Calculated properties

rock-salt ZnO by GGA-PBEsol => ν<sub>H</sub> 0.335, polycrystalline longitudinal sound velocity 6.354 km s⁻¹, transverse acoustic velocity v<sub>T</sub> in polycrystalline form 3.163 km s⁻¹, Debye temperature from elastic constants 494.5 K; vs measured: ZnO (P63mc): Poisson's ratio = 0.351 (ceramic, 298 K, 0.5% porosity), longitudinal speed of sound = 6.4 km/s (300 K); ZnO (wurtzite, P63mc): Debye temperature = 416 K (calorimetric, low-temperature limit); ZnO (zincite, P63mc): transverse speed of sound = 2.803 km/s (polycrystal, 298 K, 99% dense, ultrasonic interferometry)
rock-salt ScN (Fm-3m) by GGA-PBEsol => ν<sub>H</sub> 0.190, polycrystalline longitudinal sound velocity 9.950 km s⁻¹, transverse acoustic velocity v<sub>T</sub> in polycrystalline form 6.152 km s⁻¹, Debye temperature from elastic constants 904.9 K; vs measured: Debye temperature = 721 K